compound; symmetry; case; functional; result
BaSrSn2N4; I-4; -1% uniaxial strain along [110]; r2SCAN+rVV10; "energy relative to the unstrained cell 0.201 meV/atom; uniaxial stress, positive in tension -0.363 GPa"
Mg2BaP2; P-3m1, #164; V_Mg; r2SCAN+rVV10 with HSE06 band edges; emission width at 300 K (electron capture at charge -1) 0.31 eV